According to r2SCAN, Ag₂BeGeS₄ (No. 82) has a unit-cell volume (16 atoms) of 316.2 Å³.
According to r2SCAN+rVV10, In₂Ge₂S₃ (No. 8) has a unit cell volume of 351.4 Å³, a number of formula units Z of 2 and a volume per atom of 25.10 Å³.
At the SevenNet-l3i5 (machine-learned potential) level, Zr₄VCN₄ (No. 107) shows a volume of the unit cell of 238.3 Å³, a number of formula units Z of 2 and a volume per atom of 11.91 Å³.
At the mBEEF level, ZrAuCu₄ (No. 216) shows a unit cell volume (24 atoms) of 327.2 Å³ and a volume per atom of 13.63 Å³.
According to PBE, TmNiSb (F-43m) has a unit cell volume of 249.6 Å³ and a number of formula units Z of 4.
According to r2SCAN, Pd₂VO₆ (No. 136) has a conventional cell volume (Z = 2) of 186.1 Å³.
At the r2SCAN level, CsLuF4 (P4/nmm) shows a unit cell volume (Z = 4) of 477.1 Å³.
According to r2SCAN+SOC, MgCd₂Sc₆Pb₃ (No. 12) has a unit cell volume of 544.6 Å³ and a number of atoms in the cell of 24.
At the r2SCAN level, NaCuTiS₃ (No. 62) shows a cell volume V (Z = 4) of 441.1 Å³.
At the GFN1-xTB (tight binding) level, Ga₃Al₄P₂As₅ (No. 8) shows a volume of the conventional unit cell of 624.5 Å³ and a number of atoms in the cell of 28.
At the optB88-vdW level, GaSb (No. 119) shows a conventional cell volume of 101.4 Å³ and a number of atoms in the cell of 4.
According to PBEsol, monoclinic Cu2SiS3 (Cc) has a unit cell volume of 410.0 Å³, a number of formula units Z of 4 and a volume per atom of 17.09 Å³.